Computed values

Nb6PdGa in R-3 by DFT (r2SCAN) -> mean atomic volume 17.2 Å^3/atom
cubic Laves phase YCo2 in Fd-3m, (111) surface by DFT (r2SCAN) -> E_vac − EF 2.60 eV
Al2NP in Pmn21 by PBEsol on HSE06 bands+SOC -> isotropically averaged electron mobility μe at 300 K 458.4 cm2/V·s, average electron mobility μe parallel to the strain plane at 300 K 484.9 cm2/V·s, 300 K electron mobility, perpendicular to the plane of strain 405.5 cm2/V·s, direction-averaged hole drift mobility at 300 K 104.4 cm2/V·s, in-plane averaged hole mobility μh (strained plane, T = 300 K) 120.9 cm2/V·s, hole drift mobility perpendicular to the plane of strain (T = 300 K) 71.20 cm2/V·s
β-cadmium orthotellurate by DFT (r2SCAN) -> shear modulus μ 42.3 GPa, Young's modulus 114 GPa, transverse contraction ratio 0.35, density 6.88 g/cm3, modulus of hydrostatic compression 126 GPa, universal anisotropy factor AU 0.34
ZrNbMn in I4mm, no. 107 by DFT (r2SCAN) -> net magnetic moment μ 0.81 μB/atom
LaPtSn₂ in P2₁/m, no. 11, Zr dopant on a La site (15-fold site), on 1 of 8 sublattice sites by vdW-DF-cx -> average DOS within approximately ±0.4 eV of the Fermi level 0.387 states/eV per atom
2H-SnS2 in P-3m1, interstitial S by hybrid DFT (HSE06) (remark: further charges may be stable) -> ε(+4/+2) − Ev 0.41 eV, Ec − ε(+4/+2) 1.99 eV, ε(+2/0) − Ev 0.99 eV, Ec − ε(+2/0) 1.41 eV
W₃MoSe₄S₄ in P-6m2, no. 187, mobile holes (h⁺) by r2SCAN+SOC (remark: The undoped crystal's own electrons and holes change the coefficient by 10 μV/K or more up to 10¹⁹ per cm³ at 900 K, and the second set's often at heavier doping and lower temperature too. Those values hang on the gap, and on giving electrons and holes the same relaxation time. r2SCAN usually makes a gap too narrow. HSE06 gives these bands a gap of 0.95 eV) -> 900 K Seebeck coefficient when doped to 1e+18 carriers per cubic centimeter 57 μV/K, 900 K Seebeck coefficient when doped to 1e+19 carriers per cubic centimeter 374 μV/K, 900 K Seebeck coefficient when doped to 1e+20 carriers per cubic centimeter 216 μV/K, 900 K Seebeck coefficient when doped to 1e+21 carriers per cubic centimeter 99 μV/K
La3BiTe2 in Cmmm by r2SCAN+rVV10 -> plasma frequency 3.79 eV, root-mean-square Fermi velocity 6.03 ×10⁵ m/s, figure of merit ρ0λ 21.3 ×10⁻¹⁶ Ω m², lowest free-carrier plasma energy 3.43 eV, ωp,max 3.97 eV, resistivity × MFP along the best axis 19.7 ×10⁻¹⁶ Ω m²
manganese orthosilicate (Mn₂SiO₄) in Pnma, no. 62, (100) face, top layer Mn, then 2 O, from the bulk band edges by r2SCAN+U -> surface ionisation energy 4.76 eV
HgCd₂SSe₂ in Cm, no. 8 by DFT (LDA) (remark: without LO-TO splitting) -> highest-frequency Γ mode without LO–TO splitting 272 cm⁻¹
Au4CuGa2 in Pbam by SevenNet-l3i5 (machine-learned potential) -> mean atomic volume 17.2 Å^3/atom
SrY2Se4 in Pnma by r2SCAN+rVV10 -> bulk modulus B0 56 GPa
CsGaAsH in P3m1, no. 156 by PET-OMAD-S (machine-learned potential) -> bulk modulus B0 32 GPa
Hf2N2Se in P63/mmc, Cr on Hf's site, in the growth that favours it most by r2SCAN with HSE06 band edges -> E_f(q = +2, EF = E_VBM) 2.41 eV, E_f(q = +1, EF = E_VBM) 2.33 eV, E_f(q = 0, EF = E_VBM) 2.26 eV, E_f(q = -1, EF = E_VBM) 2.91 eV, E_f(q = -2, EF = E_VBM) 4.18 eV
Cs₃BiSe₃ in P2₁3, no. 198 by r2SCAN+rVV10 and r2SCAN -> vibrational frequency with the highest IR intensity 175 cm⁻¹, band strength A of the most intense IR absorption 226 km/mol, total IR intensity 595 km/mol, highest polar LO phonon frequency 198 cm⁻¹
La₂FeRhGe₄ in Amm2, no. 38 by DFT (r2SCAN) -> a 4.180 angstrom, b 4.261 angstrom, lattice parameter c 17.91 angstrom, density 7.567 g/cm3, average distance from each atom to its closest neighbor 2.624 angstrom, minimum first-shell distance around La 3.221 angstrom
wollastonite-2M (calcium metasilicate), H interstitial by DD-RSH-CAM -> ε(+1/-1) − Ev 6.39 eV, Ec − ε(+1/-1) 2.73 eV
VRuFe₄ in F-43m, no. 216 by DFT (r2SCAN) (remark: doubtful) -> frequency of the lowest Γ-point optical mode (negative values denote imaginary frequencies) 101.9 cm⁻¹
Fe₀.₅Ni₀.₅Si in P2₁3, no. 198, substitutionally disordered alloy by DFT (r2SCAN) -> mean atomic volume 10.8 Å^3/atom
Tl₂FeSnF₆ in Pmmn, no. 59 by r2SCAN+U -> splitting between the top valence band and the next same-spin band 0.00 eV
SnSe₂/Mo₀.₅W₀.₅Te₂ bilayer by HSE06 with r2SCAN's spin-orbit shift (remark: unreliable, as it has next to no gap) -> computed energy gap of Mo₀.₅W₀.₅Te₂ 1.29 eV, computed energy gap of SnSe₂ 1.45 eV
magnesium oxide (MgO) in Fm-3m, no. 225, Co interstitial by r2SCAN with HSE06 band edges (remark: further charges may be stable) -> ε(+3/+2) − Ev 0.80 eV, Ec − ε(+3/+2) 5.74 eV, ε(+2/+1) − Ev 2.73 eV, Ec − ε(+2/+1) 3.81 eV, ε(+1/0) − Ev 4.83 eV, Ec − ε(+1/0) 1.72 eV
Ta3NbRu in C2/m by DFT (r2SCAN) -> DOS at the Fermi level (SOC included) 0.53 per eV per atom, cohesion energy calculated with SO coupling 7.22 eV per atom